Within r2SCAN+rVV10, Cr2Se3S [P3m1] is found to have a slope of Eg versus pressure of 10.0 meV/GPa, a computed band gap volume deformation potential of -0.30 eV, a computed volume deformation potential of the minimum direct band gap of -0.64 eV, a normalized volume derivative of the magnetic moment, (V/M)(dM/dV) of 0.61 and a hydrostatic bulk modulus of 30.2 GPa.

monoclinic lithium manganese hydroxysulfate [P2₁/c] was studied in r2SCAN+U, where its slope of Eg versus pressure equals 33.4 meV/GPa, its computed band gap volume deformation potential equals -1.49 eV, its computed volume deformation potential of the minimum direct band gap equals -1.93 eV, its normalized volume derivative of the magnetic moment, (V/M)(dM/dV) equals 0.03 and its hydrostatic bulk modulus equals 44.7 GPa.

orthorhombic C₂H₆N₄O₄PRb [Fdd2] was studied in r2SCAN+rVV10, where its slope of Eg versus pressure equals -11.6 meV/GPa, its computed band gap volume deformation potential equals 0.35 eV, its computed volume deformation potential of the minimum direct band gap equals 0.27 eV and its hydrostatic bulk modulus equals 30.3 GPa.

Within r2SCAN+rVV10, monoclinic Cs₃GeSe₃ [C2/c] is found to have a slope of Eg versus pressure of 86.4 meV/GPa, a computed band gap volume deformation potential of -1.27 eV, a computed volume deformation potential of the minimum direct band gap of -1.26 eV and a hydrostatic bulk modulus of 14.7 GPa.

monoclinic Ag₂VO₃F [P2₁/c] was studied in r²SCAN, where its slope of Eg versus pressure equals -14.7 meV/GPa, its computed band gap volume deformation potential equals 1.08 eV, its computed volume deformation potential of the minimum direct band gap equals 1.15 eV and its hydrostatic bulk modulus equals 73.6 GPa.

Within r2SCAN+rVV10, triclinic C₁₄H₃₀N₈O₄Pt [P1̄] is found to have a slope of Eg versus pressure of -52.6 meV/GPa, a computed band gap volume deformation potential of 0.90 eV, a computed volume deformation potential of the minimum direct band gap of 1.20 eV and a hydrostatic bulk modulus of 17.0 GPa.

triclinic Ba₄(HF₂)(PF₆)₃F₄ [P1̄] was studied in r²SCAN, where its slope of Eg versus pressure equals 19.0 meV/GPa, its computed band gap volume deformation potential equals -0.57 eV, its computed volume deformation potential of the minimum direct band gap equals -0.57 eV and its hydrostatic bulk modulus equals 30.3 GPa.

Within r2SCAN+rVV10, monoclinic ordered KBr₀.₂Cl₀.₈ [C2/m] is found to have a slope of Eg versus pressure of 158 meV/GPa, a computed band gap volume deformation potential of -3.18 eV, a computed volume deformation potential of the minimum direct band gap of -3.18 eV and a hydrostatic bulk modulus of 20.2 GPa.